DFT results

| Crystal | Space group | Method | Result |
|---|---|---|---|
| MnLaTl2Br8 | P-1, #2 | r²SCAN+U+rVV10 shifted to the HSE06 gap | RI at 589 nm (vibration direction 26° from b) 1.98; real part of the refractive index at 589 nm with the electric field 37° off the a axis 1.94; n at 589 nm along the indicatrix axis 11° from the crystallographic c axis 2.07 |
| RbNaCN2 | P2/c | r²SCAN shifted to the HSE06 gap | 589 nm index of refraction with vibration direction nearly normal to (001) 1.55; refractive index at 589 nm for light polarized along b 1.71; real part of the refractive index at 589 nm with the electric field 5° off the a axis 1.91 |